Simulation summary

| crystal | space group | theory | remark | result |
|---|---|---|---|---|
| Co3RhO8 | R-3m | r2SCAN+D3(BJ) | doubtful | conventional cell volume (hexagonal axes) 367.9 Å³; number of formula units Z 3; volume per atom 10.22 Å³ |
| Fe4Co5 | I4/mmm | HSE | - | unit cell volume 213.0 Å³; number of formula units Z 2 |